{"compound": "silicon nitride (10-10) (P31c)/molybdenum disulfide (0001) (P6_3/mmc) interface", "method": "r2SCAN+rVV10", "work of separation [J/m²]": 0.656, "shortest distance across [Å]": 2.31, "interface dipole [eV]": 0.985}
{"compound": "monoclinic Y2Rh2In", "space_group": "C2/c, no. 15", "method": "DFT-r2SCAN", "mean Bader charge (Y) [e]": 1.64, "mean Bader charge (Rh) [e]": -1.48, "mean Bader charge (In) [e]": -0.31}
{"compound": "triclinic barium nickel diphosphate", "space_group": "P-1, no. 2", "method": "r2SCAN+U", "elastic constant (C24) [GPa]": 6.2, "elastic constant (C25) [GPa]": 6.5, "elastic constant (C26) [GPa]": -3.1, "elastic constant (C34) [GPa]": -0.1, "elastic constant (C35) [GPa]": -5.1, "elastic constant (C36) [GPa]": 4.5}
{"compound": "cubic Sr2NiTiO6", "space_group": "Fm-3m, no. 225", "method": "r2SCAN+U", "mean electron effective mass [m_e]": 0.42}
{"compound": "monoclinic Cs3KRb2Au3Cl3", "space_group": "Cm, no. 8", "method": "DFT-r2SCAN", "formation energy [eV/atom]": -1.25}
{"compound": "hexagonal perovskite Ba5Nb4O15", "method": "DFT-r2SCAN", "mean polar phonon [meV]": 63, "mean phonon [meV]": 38}
{"compound": "Pd2RhSb", "space_group": "P4/mmm", "method": "DFT-HSE06", "calculated band gap with spin-orbit coupling [eV]": 0.00}
{"compound": "a-B0.7Y0.3O1.5/4H-SiC stack", "method": "r2SCAN with hybrid band edges", "remark": "a learned potential made the glass", "hole barrier [eV]": 3.03}
{"compound": "tetragonal SrPd2Ge2", "space_group": "I4/mmm, no. 139", "method": "DFT-r2SCAN", "permittivity at 633 nm (ε1)": -4.3, "permittivity at 633 nm (ε2)": 11}
{"compound": "tetragonal AgInCl4", "space_group": "I-4, no. 82", "system": "1.5 GPa", "method": "DFT-r2SCAN", "volume [Å³/atom]": 26.9}
{"compound": "orthorhombic LuPt", "space_group": "Pnma, no. 62", "method": "DFT-r2SCAN", "plasma frequency [eV]": 4.17, "rms Fermi velocity [×10⁵ m/s]": 5.11, "resistivity times mean free path [×10⁻¹⁶ Ω m²]": 15.6, "lowest plasma frequency [eV]": 3.46, "highest plasma frequency [eV]": 4.80, "resistivity times mean free path along best axis [×10⁻¹⁶ Ω m²]": 12.3}
{"compound": "YNi4Al", "space_group": "F-43m", "method": "DFT-r2SCAN", "volume [Å³/atom]": 13.5}
{"compound": "V2RhC", "space_group": "R-3m", "method": "DFT-r2SCAN", "mean Bader charge (V) [e]": 1.32, "mean Bader charge (Rh) [e]": -0.88, "mean Bader charge (C) [e]": -1.76}
{"compound": "triclinic Li2CuMgF6", "space_group": "P1, no. 1", "method": "DFT-HSE06", "sizes of the largest moments within atomic spheres (Cu) [μB]": 0.83}
{"compound": "triclinic Sr3YCr2O8", "space_group": "P1, no. 1", "method": "r2SCAN+U shifted to the HSE06 gap", "calculated onset above band gap [eV]": 0.13, "onset of direct absorption at 10 per μm [eV]": 2.13, "efficiency of an ideal solar cell 0.5 μm thick by direct absorption [%]": 14.5}
{"compound": "film of yttrium arsenide on zinc oxide (0001)", "method": "r2SCAN with HSE06 band edges", "remark": "this method failed its lab check", "electron barrier [eV]": -0.63, "hole barrier [eV]": 3.13}
{"compound": "monoclinic ZnSnBr4", "space_group": "C2/c, no. 15", "method": "r2SCAN+rVV10", "energy above hull [meV/atom]": 63, "cohesive energy [eV/atom]": 2.70, "density [g/cm³]": 4.40, "formation energy with spin-orbit coupling [eV/atom]": -0.851}
{"compound": "monoclinic LaPS4", "space_group": "P2_1/c, no. 14", "method": "DFT-r2SCAN", "r2SCAN gap without the coupling [eV]": 2.47}
{"compound": "monoclinic Zr2PtSi2", "space_group": "C2/m, no. 12", "method": "DFT-r2SCAN", "mean Bader charge (Zr) [e]": 1.49, "mean Bader charge (Pt) [e]": -1.79, "mean Bader charge (Si) [e]": -0.59}
{"compound": "orthorhombic BaAgAuS2", "space_group": "Cmme, no. 67", "method": "DFT-r2SCAN", "electron Frohlich coupling": 1.93, "electron polaron binding [meV]": 41, "electron polaron mass [m_e]": 0.81, "hole Frohlich coupling": 1.58, "hole polaron binding [meV]": 34, "hole polaron mass [m_e]": 0.56}
{"compound": "tetragonal Hf3Mn2Ni", "space_group": "P4/mmm, no. 123", "method": "DFT-r2SCAN", "resistivity times mean free path along worst axis [×10⁻¹⁶ Ω m²]": 20.1, "spin polarisation of current [%]": 1}
{"compound": "tetragonal Y4HfIr5", "space_group": "P4/mmm, no. 123", "method": "DFT-r2SCAN", "reflectance (450 nm) [%]": 33, "reflectance (550 nm) [%]": 50, "reflectance (633 nm) [%]": 59, "reflectance (650 nm) [%]": 60}
{"compound": "film of platinum dibismuthide on silicon (111)", "method": "DFT-r2SCAN", "interface energy [J/m²]": 0.42}
{"compound": "Ga2Ge2O7", "space_group": "P21/c", "system": "(010) surface, ending in O over O and Ga, from the bulk band edges", "method": "DFT-r2SCAN", "surface electron affinity [eV]": 4.92}
{"compound": "body-centered cubic wolfram", "system": "at 300 kelvin", "experiment": "thermal conductivity 167 W/(m K) (293 K)", "method": "DFT-r2SCAN", "remark": "metallic, and in good metals electrons carry most of the heat; the lattice part leaves out scattering by electrons, so may be too high", "electronic thermal conductivity by Wiedemann Franz at 300 K [W/(m K)]": 140, "lattice thermal conductivity [W/(m K)]": 190, "isotopically pure lattice thermal conductivity [W/(m K)]": 280, "lattice thermal conductivity in 100 nm grains [W/(m K)]": 63, "lattice thermal diffusivity [mm²/s]": 75, "isochoric heat capacity [MJ/(m³ K)]": 2.47, "heat capacity weighted anharmonic linewidth percent of frequency": 0.075}
{"compound": "rhombohedral La4Ce3YN8", "space_group": "R-3m, no. 166", "method": "DFT-r2SCAN", "highest phonon frequency [cm-1]": 459, "mean phonon frequency [cm-1]": 208, "Debye temperature of the mean phonon frequency [K]": 400, "widest phonon gap [cm-1]": 0, "zero point energy [meV/atom]": 38.8, "isochoric specific heat at 298 K [J/(g K)]": 0.308}
{"compound": "trigonal CoCuIn3", "space_group": "P3m1, no. 156", "method": "DFT-r2SCAN", "density of states within about 0.2 eV of the Fermi level [states/eV per atom]": 0.354, "Drude plasma energy (mean over directions) [eV]": 4.297, "Drude plasma energy (in the basal plane) [eV]": 4.703, "Drude plasma energy (along c) [eV]": 3.338, "resistivity times mean free path, ρλ (mean over directions) [10⁻¹⁶ Ω m²]": 16.98, "resistivity times mean free path, ρλ (in the basal plane) [10⁻¹⁶ Ω m²]": 14.46}
{"compound": "hexagonal CaCuBi", "space_group": "P6_3/mmc, no. 194", "method": "r2SCAN+rVV10", "electrons per atom (filled shells, Cu 3d)": 9.8, "band centre from the Fermi level (filled shells, Cu 3d) [eV]": -3.53, "electrons per atom (filled shells, Bi 6s)": 1.8, "band centre from the Fermi level (filled shells, Bi 6s) [eV]": -11.86, "electrons per atom (filled shells, Bi 6p)": 4.6, "band centre from the Fermi level (filled shells, Bi 6p) [eV]": -3.26}
{"compound": "trigonal Rb3Cu2NiF9", "space_group": "P-3m1, no. 164", "method": "DFT-HSE06", "calculated band gap [eV]": 3.07}
{"compound": "triclinic C20H14CdN16S2", "space_group": "P-1, no. 2", "method": "r2SCAN+rVV10", "energy above hull [meV/atom]": 261, "cohesive energy [eV/atom]": 5.04, "density [g/cm³]": 1.91}
{"compound": "Mg4W2O9", "space_group": "C2/c", "method": "r2SCAN+U", "formation energy [eV/atom]": -2.62}
{"compound": "monoclinic C11H13NO3", "space_group": "P2_1, no. 4", "method": "r2SCAN+rVV10", "volume [Å³/atom]": 9.2}